{"formula": "K2Na2InAl3Bi4Sb12", "sg": "Pm", "case": "temperature: 300", "xc": "r2SCAN+rVV10", "κL,c(300 K) from DFT (r2SCAN) + phonon BTE [W/m·K]": 0.44}
{"formula": "ZnGaAsS", "sg": "R3m", "case": "temperature: 300", "xc": "r2SCAN+rVV10", "κL,c(300 K) from DFT (r2SCAN) + phonon BTE [W/m·K]": 18.80}